{"compound": "SrLaCuSbO₆", "space_group": "Pc", "method": "r²SCAN+U", "average Bader volume of Sr [Å3]": 15.8, "average Bader volume of La [Å3]": 18.0, "average Bader volume of Cu [Å3]": 9.1, "average Bader volume of Sb [Å3]": 8.7, "average Bader volume of O [Å3]": 12.8}
{"compound": "CoAuSb₂", "space_group": "P-3m1", "method": "DFT (r2SCAN)", "shear modulus G [GPa]": 29.5, "Young's modulus E [GPa]": 80.3, "Poisson ratio (ν)": 0.36, "density [g/cm³]": 10.4, "bulk modulus B [GPa]": 97.0, "A^U": 1.8}
{"compound": "CuV₃O₈", "space_group": "C2/m", "system": "+1% biaxial strain in the (010) plane", "method": "DFT (r2SCAN)", "average volume per atom [Å3/atom]": 12.2}
{"compound": "KAuZrS₃", "space_group": "P2₁/m", "method": "DFT (r2SCAN)", "energy separation ΔE to the next valence band [eV]": 0.95}
{"compound": "BaCo₂In₃", "space_group": "Cmcm", "method": "DFT (r2SCAN)", "magnetic moment [Bohr magnetons per atom]": 0.00}
{"compound": "Sc₄Cu₃Ga₁₆", "space_group": "P4/mmm", "method": "DFT (r2SCAN)", "3d-projected electron count per Sc site in the occupied bands": 2.0, "EF-referenced center of mass of the occupied Sc 3d partial DOS [eV]": -2.45, "3d-projected electron count per Cu site in the occupied bands": 9.6, "EF-referenced center of mass of the occupied Cu 3d partial DOS [eV]": -4.34, "4s-projected electron count per Ga site in the occupied bands": 1.1, "EF-referenced center of mass of the occupied Ga 4s partial DOS [eV]": -6.85}
{"compound": "ZrTiN₂", "space_group": "P4/mmm", "method": "DFT (r2SCAN)", "450 nm reflectance [%]": 23, "550 nm reflectance [%]": 75, "633 nm reflectance [%]": 89, "650 nm reflectance [%]": 90}
{"compound": "rhombohedral Al4C3", "space_group": "R-3m", "method": "DFT (r2SCAN)", "directionally averaged linear thermal expansion coefficient αL at 100 K [ppm/K]": 1.4, "directionally averaged linear thermal expansion coefficient αL at 200 K [ppm/K]": 4.0, "directionally averaged linear thermal expansion coefficient αL at 300 K [ppm/K]": 5.8, "directionally averaged linear thermal expansion coefficient αL at 400 K [ppm/K]": 6.8, "directionally averaged linear thermal expansion coefficient αL at 500 K [ppm/K]": 7.5, "directionally averaged linear thermal expansion coefficient αL at 700 K [ppm/K]": 8.1}
{"compound": "C₁₀H₂₀F₂N₂O₂Si₂", "space_group": "P2₁/c", "method": "r²SCAN+rVV10", "ΔE_hull [meV per atom]": 235, "E_coh per atom [eV per atom]": 4.44, "density [g/cm³]": 1.43}
{"compound": "Ca2Ni3PtSn4", "space_group": "P-4m2", "method": "DFT (r2SCAN)", "Fermi-level density of states g(EF) in the presence of SOC [per eV per atom]": 0.49}
{"compound": "Hf₃Zr₂In₂", "space_group": "C2/m", "method": "DFT (r2SCAN)", "remark": "metallic, and in good metals electrons carry most of the heat", "ratio of bulk to shear moduli (K/G)": 1.96, "speed of sound (longitudinal) [km/s]": 4.16, "shear wave velocity [km/s]": 2.29, "mean sound speed [km/s]": 2.55, "θD [K]": 271, "minimum lattice contribution to the thermal conductivity [W/m-K]": 0.62}
{"compound": "TaW5Mo2", "space_group": "I4/mmm", "method": "PET-OMat-S (machine-learned potential)", "C44 [GPa]": 102.9, "Hill-averaged Poisson ratio": 0.311, "speed of sound (longitudinal, polycrystalline) [km/s]": 5.089, "speed of sound (shear waves, polycrystal) [km/s]": 2.663, "Debye temperature derived from elastic moduli [K]": 349.9}
{"compound": "LaOSe", "space_group": "Cmce", "method": "DFT (r2SCAN)", "specific heat at constant volume at 298 K [kJ/(kg K)]": 0.290}
{"compound": "CuThZrN₃", "space_group": "Pnma", "system": "no spin", "method": "DFT (r2SCAN)", "density [g/cm³]": 9.11, "E_coh per atom [eV per atom]": 6.27}
{"compound": "RhCuAgZn", "space_group": "F-43m", "method": "DFT (r2SCAN)", "average Bader volume of Rh [Å3]": 16.9, "average Bader volume of Cu [Å3]": 11.4, "average Bader volume of Ag [Å3]": 15.5, "average Bader volume of Zn [Å3]": 11.2}
{"compound": "MgPb₄Se₄S", "space_group": "Immm", "method": "DFT (r2SCAN)", "me* [m₀]": 0.21}
{"compound": "In₈Sn₂Bi", "space_group": "C2/m", "method": "DFT (r2SCAN)", "density of states at the Fermi level [per eV per atom]": 0.47}
{"compound": "SrSbO₂Te", "space_group": "Cmcm", "method": "DFT (r2SCAN)", "distance between the nearest antimony and oxygen atoms [Å]": 2.09, "distance between the nearest strontium and oxygen atoms [Å]": 2.50, "distance between the nearest strontium and tellurium atoms [Å]": 3.56}
{"compound": "CaIr₂Al₃", "space_group": "Cmcm", "method": "DFT (r2SCAN)", "electric field gradient (EFG) Vzz at calcium nuclei [×10²¹ V/m²]": -2.69, "Ca quadrupolar asymmetry parameter ηQ": 0.00, "size of the Ca NMR quadrupolar coupling CQ [MHz]": 2.65, "Ca NQR frequency ν_NQR (highest line) [MHz]": 0.568}
{"compound": "Lu₃FeO₆", "space_group": "Cmc2₁", "method": "LC-ωPBE", "threshold energy for strong absorption (10 per micrometer) [eV]": 10.03, "589 nm reflectivity [%]": 7.055, "refractive index at 589 nm": 1.723, "589 nm extinction coefficient": 0.000, "refractive index at 193 nm": 1.820, "193 nm extinction coefficient": 0.000}
{"compound": "TiSnO₃", "space_group": "P2₁/m", "system": "vanadium-on-titanium substitution", "method": "r²SCAN+rVV10 with HSE06 band edges", "remark": "further charges may be stable", "emission FWHM at 300 K for hole capture in charge state -1 [eV]": 0.62}
{"compound": "Ga2S2Te", "space_group": "R-3m", "method": "HSE06+D3(BJ)", "theoretical bandgap energy [eV]": 0.00}
{"compound": "Pb₂ZrTiO₆", "space_group": "R3m", "system": "H_{O} center, site 9b at 0.17 0.83 0.29", "method": "hybrid DFT (HSE06)", "E_ZPL (hole capture, initial charge 0) [eV]": 3.06, "relaxation energy for hole capture in charge state 0 [eV]": 1.01, "⟨ħω⟩ (h⁺ capture, initial q = 0) [meV]": 79, "classical NMP hole-capture barrier (initial charge state 0) [eV]": 1.04, "peak emission energy Eem for hole capture at charge 0 (if radiative) [eV]": 2.05, "emission FWHM at 300 K for hole capture in charge state 0 [eV]": 0.70}
{"compound": "Tm₂Cu(SO₄)₂(TeO₃)₂", "space_group": "P-1", "system": "at 600 K", "method": "DFT (r2SCAN)", "lattice thermal conductivity (kL) [W/m-K]": 1.3, "phonon thermal conductivity of the isotopically pure crystal [W/m-K]": 1.3, "polycrystalline lattice thermal conductivity (100 nm grain size) [W/m-K]": 1.2, "lattice component of thermal diffusivity [mm²/s]": 0.44, "CV/V [MJ/(m³ K)]": 2.83, "heat-capacity-weighted relative anharmonic linewidth (% of phonon frequency)": 6.0}
{"compound": "Cs₃K(SeO₃)₂", "space_group": "P-3m1", "method": "DFT (r2SCAN)", "average volume per atom [Å3/atom]": 23.3}
{"compound": "PdGeS₄", "space_group": "C2/m", "method": "rVV10", "E_f [eV per atom]": -0.35}
{"compound": "Mg₃Ag₄Zn", "space_group": "I4/mmm", "method": "DFT (r2SCAN)", "density of states at the Fermi level [per eV per atom]": 0.28}
{"compound": "CuPN2", "space_group": "I-42d", "system": "holes", "method": "PBEsol on HSE06 bands+SOC", "remark": "The mobility isn't shown to be converged with the carriers' mesh of wavevectors", "drift mobility along the a axis at 300 K [cm²/(V s)]": 14, "μ_drift (∥ c, 300 K) [cm²/(V s)]": 10}
{"compound": "Cs2Cu2ZrTe4", "space_group": "C222", "method": "r²SCAN+rVV10", "slope of Eg versus pressure [meV/GPa]": -69.5, "theoretical derivative of the band gap with respect to ln V [eV]": 1.85, "theoretical volume deformation potential of the minimum direct band gap [eV]": 1.48, "bulk modulus B [GPa]": 26.7}
{"compound": "CsVSbI₆", "space_group": "P312", "method": "r²SCAN+U+rVV10", "electron density-of-states effective mass [m₀]": 4.0, "effective density of states in the conduction band at 300 K [per cm³]": 2e+20, "gap to the next-higher conduction band in the same spin channel [eV]": 0.01, "mh* [m₀]": 17, "valence band DOS mass [m₀]": 12, "hole effective density of states (Nv) at 300 K [per cm³]": 1e+21}
{"compound": "Ni3AuInBi", "space_group": "P-6m2", "method": "OFR2", "theoretical bandgap energy [eV]": 0.00}
{"compound": "Ag₃AuSe₂", "space_group": "R32", "method": "DFT (PBEsol)", "remark": "without LO-TO splitting", "highest-frequency Γ mode without LO–TO splitting [cm^-1]": 200}